DFT results

According to r2SCAN+U, K₂MoCl₂F₄ (C2/m) has a unit cell volume of 456.8 Å³, a number of formula units Z of 2 and a volume per atom of 25.38 Å³. According to r²SCAN, Ta₇Mo (Pmmm) has a unit cell volume (8 atoms) of 142.0 Å³. According to HSE, SrNiGe₃ (I4mm) has a unit cell volume of 189.0 Å³ and a number of atoms in the cell of 10. At the r2SCAN+rVV10 level, TlCuHfTe₃ (Pnma) shows a unit cell volume of 668.6 Å³, a number of formula units Z of 4 and a volume per atom of 27.86 Å³. At the PET-OMat-S+D3(BJ) (machine-learned potential) level, C₁₆H₁₀HgN₄O₂ (P1̄) shows a unit cell volume (Z = 1) of 337.8 Å³. According to r²SCAN, Nd₃CuGa₃ (C2/m) has a unit cell volume (Z = 4) of 666.1 Å³. At the r²SCAN level, ZrTaW₂Ge₂ (P4mm) shows a unit cell volume of 101.9 Å³ and a number of formula units Z of 1. According to HSE, NiAuSn₂ (P3̄m1) has a unit cell volume (Z = 1) of 77.70 Å³ and a volume per atom of 19.43 Å³.